DFT results

We ran r2SCANh on rhombohedral In3Sn3ReSi2O9 (R3m, No. 160) and found that its calculated minimum direct band gap is 2.54 eV, its bandgap calculated with spin–orbit coupling (SOC) is 2.29 eV, its volumetric mass density is 7.25 g/cm^3 and its E_compound − E_competing phases is 125 meV/atom. We ran r2SCAN+D3(BJ) on rhombohedral Ti2SnN (R3m, No. 160) and found that its ρλ figure of merit for basal-plane transport is 9.679 10⁻¹⁶ Ω m². When Au2NiIn (I-4m2) is calculated with HSE06, the DOS within ~0.2 eV of E_F is 0.334 states/eV per atom and the average band velocity magnitude at E_F is 9.050 10⁵ m/s. When electrons as charge carriers in tetragonal Sr2CaWO6 is calculated with HSE06 + spin-orbit coupling, the thermopower S with 1e+18 carriers/cm³ at room temperature is -595 μV K⁻¹, the thermopower S with 1e+19 carriers/cm³ at room temperature is -398 μV K⁻¹, the thermopower S with 1e+20 carriers/cm³ at room temperature is -210 μV K⁻¹ and the thermopower S with 1e+21 carriers/cm³ at room temperature is -78 μV K⁻¹. When triclinic Cu2Mo3Se4 (P-1, No. 2) is calculated with r²SCAN, the ε_2 at 3 eV excluding the intraband (Drude) term is 16 and the ε_2 at 5 eV excluding the intraband (Drude) term is 10. When electron self-trapping in monoclinic Ag2Ga2SeS3 (C2, No. 5) is calculated with r²SCAN (remark: no self-trapped carrier was found), the trapping energy is 0.00 eV. We ran r²SCAN on HoAl3 (R-3m) and found that its E_form is -0.47 eV atom⁻¹. When the neutral N_i defect in rhombohedral Ni4Ga3Ge (R3, No. 146) (32-atom cell) is calculated with PBEsol, the DOS within ~0.4 eV of E_F is 0.331 states/eV per atom.